DFT results

According to r2SCAN+rVV10 with HSE06 band edges, interstitial Cu in příbramite (CuSbSe2) in Pnma (remark: further charges may be stable) has an ε(+/−) − Ev of 1.12 eV and an Ec − ε(+/−) of 0.09 eV.
At the DD-RSH-CAM level, F on S's site in ZnP2S6 in C2/c (site 8f at 0.11 0.09 0.59) shows an ε(+/−) − Ev of 2.25 eV and an Ec − ε(+/−) of 1.35 eV.
According to r2SCAN+rVV10 with HSE06 band edges, an O atom occupying a Bi lattice site in Bi4 Cu3 La3 in I4̄3d, #220 has an ε(+/0) − Ev of 0.08 eV and an Ec − ε(+/0) of 0.46 eV.
At the HSE level, a Ga atom occupying a Sn lattice site in Ba3 Sn2 in P4₃2₁2, #96 shows an ε(+/0) − Ev of 0.23 eV, an Ec − ε(+/0) of 0.52 eV, an ε(0/−) − Ev of 0.38 eV and an Ec − ε(0/−) of 0.37 eV.
At the DD-RSH-CAM level, Hg vacancy in Ag2HgSnTe3S in Cm (remark: further charges may be stable) shows an ε(0/2−) − Ev of 0.35 eV and an Ec − ε(0/2−) of 0.30 eV.
At the r2SCAN with HSE06 band edges level, a W atom occupying a Ta lattice site in Co1 O6 Sr2 Ta1 in Fm3̄m, #225 (remark: further charges may be stable) shows an ε(+/0) − Ev of 3.30 eV and an Ec − ε(+/0) of 0.68 eV.
At the HSE level, an Al atom occupying a Sn lattice site in Ba2 O8 Sn3 in C2/m, #12 (site 2a at 0 0 0) shows an ε(+/0) − Ev of 1.27 eV, an Ec − ε(+/0) of 2.60 eV, an ε(0/−) − Ev of 1.43 eV and an Ec − ε(0/−) of 2.44 eV.
According to DD-RSH-CAM, an As vacancy in As4 Ga2 Si1 Zn1 in I4̄2m, #121 (remark: further charges may be stable) has an ε(+/0) − Ev of 0.75 eV, an Ec − ε(+/0) of 1.04 eV, an ε(0/−) − Ev of 0.92 eV, an Ec − ε(0/−) of 0.87 eV, an ε(−/3−) − Ev of 1.52 eV and an Ec − ε(−/3−) of 0.27 eV.
According to HSE, a Sb atom occupying a Sn lattice site in Ge1 Mg2 P4 Sn1 in I4̄, #82 has an ε(+/0) − Ev of 1.71 eV, an Ec − ε(+/0) of 0.57 eV, an ε(0/−) − Ev of 1.95 eV and an Ec − ε(0/−) of 0.33 eV.
According to r2SCAN with HSE06 band edges, a La atom occupying a Ba lattice site in Ba4 Na1 O12 Sb3 in Im3̄m, #229 (remark: further charges may be stable) has an ε(+/0) − Ev of 3.57 eV and an Ec − ε(+/0) of 0.01 eV.
According to r2SCAN with HSE06 band edges, Zn on S's site in Dy2ZnS4 in Pnma (site 8d at 0.17 0.52 0.25) (remark: further charges may be stable; 4f levels left out) has an ε(4+/2+) − Ev of 1.24 eV, an Ec − ε(4+/2+) of 2.08 eV, an ε(2+/0) − Ev of 2.43 eV, an Ec − ε(2+/0) of 0.89 eV, an ε(0/−) − Ev of 3.06 eV and an Ec − ε(0/−) of 0.26 eV.
At the DD-RSH-CAM level, a Cl vacancy in Br1 Cl1 Hg2 P1 in C2/m, #12 shows an ε(+/−) − Ev of 2.11 eV and an Ec − ε(+/−) of 0.41 eV.
According to r2SCAN with HSE06 band edges, a Li atom occupying a Ca lattice site in ilmenite-type calcium stannate has an ε(0/−) − Ev of 1.28 eV and an Ec − ε(0/−) of 3.51 eV.
According to r2SCAN with HSE06 band edges, antisite Zn on the N sublattice in Ba2 N2 Zn1 in I4/mmm, #139 (remark: further charges may be stable) has an ε(3+/2+) − Ev of 0.62 eV, an Ec − ε(3+/2+) of 0.66 eV, an ε(2+/+) − Ev of 0.86 eV and an Ec − ε(2+/+) of 0.42 eV.
At the r2SCAN+rVV10 with HSE06 band edges level, a Ti atom occupying a Nb lattice site in Au3 Nb1 Te4 in P4̄3m, #215 shows an ε(0/−) − Ev of 0.05 eV and an Ec − ε(0/−) of 1.52 eV.
At the DD-RSH-CAM level, Se on P's site in SrCa4P8 in C2/m (site 8j at 0.22 0.35 0.73) shows an ε(+/0) − Ev of 1.41 eV, an Ec − ε(+/0) of 0.57 eV, an ε(0/−) − Ev of 1.49 eV and an Ec − ε(0/−) of 0.49 eV.
According to DD-RSH-CAM, O vacancy in Y4Al2O9 in P21/c (site 4e at 0.32 0.72 0.38) (remark: further charges may be stable) has an ε(2+/0) − Ev of 5.05 eV and an Ec − ε(2+/0) of 2.70 eV.
At the r2SCAN+rVV10 with HSE06 band edges level, a Tm vacancy in In1 Na3 Se6 Tm2 in C2/m, #12 (remark: further charges may be stable; 4f levels left out) shows an ε(3+/2+) − Ev of 0.30 eV, an Ec − ε(3+/2+) of 1.90 eV, an ε(2+/+) − Ev of 0.36 eV, an Ec − ε(2+/+) of 1.85 eV, an ε(+/2−) − Ev of 0.99 eV and an Ec − ε(+/2−) of 1.21 eV.
According to HSE, a Pt vacancy in Ba1 La2 O5 Pt1 in P4/mbm, #127 has an ε(0/2−) − Ev of 0.43 eV and an Ec − ε(0/2−) of 3.24 eV.
According to r2SCAN with HSE06 band edges, a N atom occupying an O lattice site in tetragonal scheelite bismuth vanadate has an ε(3+/2+) − Ev of 0.98 eV and an Ec − ε(3+/2+) of 2.31 eV.
At the HSE level, the complex formed by a F atom occupying an O lattice site and an O vacancy in sinoite (disilicon dinitride oxide) shows an ε(3+/+) − Ev of 0.87 eV, an Ec − ε(3+/+) of 5.74 eV, an ε(+/−) − Ev of 3.84 eV, an Ec − ε(+/−) of 2.77 eV, an ε(−/2−) − Ev of 6.00 eV and an Ec − ε(−/2−) of 0.60 eV.
According to r2SCAN+rVV10 with HSE06 band edges, a La vacancy in Au1 Ba1 La1 Se2 Te1 in Cmcm, #63 (remark: further charges may be stable) has an ε(+/3−) − Ev of 0.31 eV and an Ec − ε(+/3−) of 1.45 eV.
According to HSE, a Ge atom occupying a P lattice site in Ba3 P4 Sn2 in P2₁/c, #14 (site 4e at 0.47 0.07 0.28) has an ε(+/0) − Ev of 0.06 eV, an Ec − ε(+/0) of 1.28 eV, an ε(0/−) − Ev of 0.59 eV and an Ec − ε(0/−) of 0.75 eV.
According to HSE, Mo on Mg's site in Mg3MoN4 in Pmn21 (site 4b at 0.25 0.33 0.5) has an ε(+/0) − Ev of 3.01 eV, an Ec − ε(+/0) of 1.24 eV, an ε(0/−) − Ev of 3.87 eV and an Ec − ε(0/−) of 0.38 eV.
At the r²SCAN level, Mg on Al's site next to a vacancy of Al in θ-Al2O3 in C2/m (remark: the host may rearrange around Mg_Al–v_Al(+1); Mg_Al–v_Al can rearrange into a lower defect) shows an ε(+/−) − Ev of 0.01 eV.
At the HSE level, a Cu atom occupying a Zn lattice site in zinc bromide (ZnBr₂) in I4₁/acd, #142 shows an ε(0/−) − Ev of 1.98 eV and an Ec − ε(0/−) of 2.53 eV.
According to r2SCAN with HSE06 band edges, H in an interstitial position in wurtzite-stannite Ag₂ZnSiS₄ has an ε(+/−) − Ev of 1.56 eV and an Ec − ε(+/−) of 0.98 eV.
According to r2SCAN with HSE06 band edges, an O atom occupying a P lattice site in P14 Sr3 in P2₁/c, #14 (site 4e at 0.25 0.0 0.68) has an ε(2−/3−) − Ev of 2.27 eV and an Ec − ε(2−/3−) of 0.27 eV.
At the r2SCAN+rVV10 with HSE06 band edges level, Mg on In's site in In2AlSb3 in I-4m2 shows an ε(0/−) − Ev of 0.02 eV and an Ec − ε(0/−) of 0.91 eV.
According to r²SCAN, substitutional Zn in silicon (Si) has an ε(0/−) − Ev of 0.18 eV and an ε(−/2−) − Ev of 0.45 eV. In the lab, Si (Fd-3m) shows a defect level above the valence band of 0.3 eV (for Zn, acceptor) and a defect level above the valence band of 0.55 eV (for Zn, acceptor (-/2-)).
According to r2SCAN with HSE06 band edges, interstitial O in Al1 Ga3 O6 in R3̄, #148 has an ε(2+/+) − Ev of 0.74 eV, an Ec − ε(2+/+) of 4.54 eV, an ε(+/0) − Ev of 1.40 eV, an Ec − ε(+/0) of 3.88 eV, an ε(0/2−) − Ev of 3.48 eV and an Ec − ε(0/2−) of 1.79 eV.
At the DD-RSH-CAM level, Se vacancy in Ag2SiSe3 in P21/c (site 4e at 0.04 0.75 0.85) (remark: further charges may be stable) shows an ε(2+/0) − Ev of 0.59 eV and an Ec − ε(2+/0) of 1.57 eV.